First-principles data

Task: estimate the PET-OMat-S (machine-learned potential) result for MnCoPt3Ni3 [P-4m2].
Answer: cell volume V 104.3 Å³ and number of atoms in the cell 8

Task: estimate the r2SCANh result for Pb4La4Ti7O24 [P1].
Answer: cell volume V 479.3 Å³ and number of atoms in the cell 39

Task: estimate the LDA result for Sr2Pb4Te5S [C2/m].
Answer: cell volume V 771.7 Å³ and number of atoms in the cell 24

Task: estimate the r2SCAN result for Ra3SnS [Pnma].
Answer: volume of the conventional unit cell 922.2 Å³, number of formula units Z 4 and volume per atom 46.11 Å³